Computed values

Q: What does r²SCAN give for Na3ZrCl6F (P63mc)?
A: The conventional cell volume is 504.0 Å³ and the number of atoms in the cell is 22.

Q: What does DFT-LDA give for Co (Fm-3m)?
A: The conventional cell volume is 40.27 Å³ and the number of atoms in the cell is 4.

Task: estimate the r²SCAN result for CaPb$_{2}$IrO$_{6}$ (P2$_{1}$/c).
Answer: conventional cell volume (Z = 2) 278.8 Å³

Task: estimate the r²SCAN result for η-carbide W$_{6}$Fe$_{6}$C.
Answer: conventional cell volume (Z = 8) 1337 Å³

Q: What does GGA-PBEsol give for Al$_{4}$InGaN$_{6}$ (Cm)?
A: The conventional cell volume (24 atoms) is 271.8 Å³ and the volume per atom is 11.33 Å³.

Q: What does r2SCAN+rVV10 give for ZnSnN$_{2}$ (zinc tin nitride) (Pmc2$_{1}$)?
A: The conventional cell volume (8 atoms) is 106.6 Å³.

Task: estimate the GGA-PBEsol result for La2Ti2O5Se (P4/mmm).
Answer: conventional cell volume 140.8 Å³ and number of atoms in the cell 10

Q: What does GGA-PBE give for Pb2FeNbO6 (Pmm2)?
A: The conventional cell volume (Z = 1) is 147.0 Å³ and the volume per atom is 14.70 Å³.

Task: estimate the r²SCAN result for Pd$_{4}$SnB (Cmc2$_{1}$).
Answer: conventional cell volume 366.7 Å³, number of formula units Z 4 and volume per atom 15.28 Å³

Q: What does r²SCAN give for Sc7Ti22TaW3N33 (P1)?
A: The conventional cell volume is 667.3 Å³, the number of formula units Z is 1 and the volume per atom is 10.11 Å³.

Q: What does PET-OMAD-S (machine-learned potential) give for TiHf$_{6}$Zr$_{2}$ (Amm2)?
A: The conventional cell volume (18 atoms) is 379.7 Å³.

Q: What does r²SCAN give for Sr$_{2}$SnTe$_{3}$ (P$\bar{3}$m1)?
A: The conventional cell volume (6 atoms) is 217.3 Å³.

Q: What does HSE give for YLuH$_{2}$O$_{2}$S$_{2}$ (Pm)?
A: The conventional cell volume is 121.1 Å³, the number of formula units Z is 1 and the volume per atom is 15.13 Å³.

Task: estimate the rigid-ion Morse (force field) result for ilmenite-type zinc metagermanate.
Answer: conventional cell volume (hexagonal axes, Z = 6) 291.8 Å³

Q: What does r²SCAN give for VNi (P2$_{1}$/m)?
A: The conventional cell volume (Z = 2) is 46.56 Å³.

Task: estimate the GGA-PBEsol result for Ag$_{3}$HfH$_{7}$ (Fmm2).
Answer: conventional cell volume (44 atoms) 383.6 Å³

Q: What does r²SCAN give for CoPd$_{5}$As (P4/mmm)?
A: The conventional cell volume (7 atoms) is 106.9 Å³.

Q: What does OFR2 give for YNiSi (P$\bar{6}$m2)?
A: The conventional cell volume is 53.00 Å³, the number of formula units Z is 1 and the volume per atom is 17.67 Å³.

Task: estimate the GGA-PBEsol result for Zn$_{4}$Cu$_{4}$As$_{3}$P (I4mm).
Answer: conventional cell volume 355.9 Å³ and number of formula units Z 2

Task: estimate the r²SCAN result for β-silicon nitride.
Answer: conventional cell volume (14 atoms) 145.6 Å³

Task: estimate the r²SCAN result for ZrTe2O8 (C2/m).
Answer: conventional cell volume (Z = 2) 287.3 Å³ and volume per atom 13.06 Å³

Q: What does r2SCAN+D4 give for La6GaTe5 (P-3m1)?
A: The conventional cell volume is 403.2 Å³ and the number of atoms in the cell is 12.

Q: What does SevenNet-l3i5 (machine-learned potential) give for Hf$_{2}$CoNiSi$_{2}$Ge$_{2}$ (Pm)?
A: The conventional cell volume is 124.4 Å³ and the number of atoms in the cell is 8.

Task: estimate the PET-MAD-S 1.6+D3(BJ) (machine-learned potential) result for Rb2AgInCl6 double perovskite.
Answer: conventional cell volume 1108 Å³ and number of atoms in the cell 40